Calculated properties

Task: estimate the r2SCAN+rVV10 shifted to the HSE06 gap result for TlInI2 (No. 38).
Answer: long-wavelength limit of the optical refractive index n∞ 2.74, electronic part of the relative permittivity (εel) 7.52, n(589 nm) 3.22, long-wavelength birefringence 0.133, double refraction for 589 nm light 0.354 and photon energy hν at the 1 per micron onset of direct absorption 2.01 eV

Task: estimate the HSE06 result for CaMnP2O7 (No. 2).
Answer: maximum absolute local magnetic moment on Mn (atomic-sphere integration) 4.31 μB

Task: estimate the derived from HSE06, and from the study of self-trapping (r2SCAN, with the carrier's self-interaction removed), with any spin-orbit correction result for Bi2(SO3)(SO4)2 (No. 9).
Answer: calculated separation of the self-trapped hole level from the CBM (any SOC correction included in the gap) 1.03 eV

Task: estimate the HSE06 result for MgInVS4 (No. 74).
Answer: calculated E_gap 1.75 eV

In the lab, WO3 (P21/c) shows a cohesive energy of 2439.8 kJ/mol (atomisation enthalpy at 298 K).
Q: What does r²SCAN give for WO3 (No. 204)?
A: The atomisation energy per atom including spin-orbit effects is 6.29 eV per atom.

Q: What does r²SCAN give for Cu6Zn2Si (No. 12)?
A: The volume per atom is 12.0 Å^3/atom.

Task: estimate the WC result for YAg2Zn2 (No. 139) (+2.4% (110) biaxial strain, out-of-plane dimension fixed).
Answer: electronic density of states near the Fermi level (within about 0.2 eV) 0.542 states/eV per atom, strain energy 14.27 meV per atom and ⟨σ∥⟩ (tension positive) 4.852 GPa

Task: estimate the RPBE against the same mixture relaxed again result for Pd5Ga3 (No. 55) (compare: mixture).
Answer: RPBE energy relative to the mixture of competing phases 11 meV per atom

Task: estimate the r2SCANh result for Ba2LaNbO6 (No. 12).
Answer: calculated direct band gap 4.55 eV, crystal density 6.22 g/cc and E_compound − E_competing phases -15 meV per atom

Q: What does r²SCAN give for Sr2PtGaN (No. 11)?
A: The imaginary part of the interband dielectric function at 3 eV is 9.4 and the imaginary part of the interband dielectric function at 5 eV is 4.0.

Q: What does r²SCAN give for amorphous CoFeNb (atomic ratio Co:Fe:Nb = 60:29:11) (remark: a learned potential made the glass; some cells are partly ordered)?
A: The volumetric mass density is 8.54 g/cc.

Q: What does r2SCAN+SOC give for ScAl3C3 (P63/mmc) (remark: The undoped crystal's own electrons and holes change the coefficient by 10 μV/K or more up to 10¹⁹ per cm³ at 600 K and up to 10²⁰ at 900 K, and the second set's often at heavier doping and lower temperature too. Those values, of which some even have their sign reversed, hang on the gap, and on giving electrons and holes the same relaxation time. r2SCAN usually makes a gap too narrow. HSE06 gives these bands a gap of 0.74 eV)?
A: The number density of carriers of each sign without doping at room temperature is 6.5e+16 per cm³, the number density of carriers of each sign without doping at 600 K is 3.1e+18 per cm³ and the number density of carriers of each sign without doping at 900 K is 1.5e+19 per cm³.

Q: What does r²SCAN give for BaCaMg (No. 74)?
A: The worst-axis resistivity scaling figure of merit ρ0 × λ is 34.2 ×10⁻¹⁶ Ω m² and the transport spin polarization Pt is 3 %.

Task: estimate the r2SCAN+rVV10 and r2SCAN result for V2O5 (No. 14).
Answer: frequency of the most intense IR-active phonon 654 cm^-1, integrated molar absorption coefficient of the strongest IR band 5526 km/mol, sum of IR intensities 11823 km/mol and highest polar longitudinal optical phonon frequency 1094 cm^-1

Q: What does r2SCAN+U give for Ga2AlVO6 (No. 15)?
A: The electron effective mass along b is 22 m_0 and the electron effective mass me* at 18° to [10−1] is 24 m_0.

Q: What does r2SCAN+rVV10 give for Pb3O2I2 (No. 62)?
A: The density of states effective mass for electrons is 0.91 m_0, the conduction band effective density of states Nc at room temperature is 2.2e+19 per cm³, the spacing of the two lowest CBs is 0.00 eV, the hole eff. mass is 1.6 m_0, the m*_DOS,h is 2.5 m_0 and the valence-band effective DOS at room temperature is 1e+20 per cm³.